- a-Si21.5B11.7Al3.3O59.7N3.8: r²SCAN+rVV10 (remark: a learned potential made the glass) electronic dielectric constant 2.24, static dielectric constant 4.04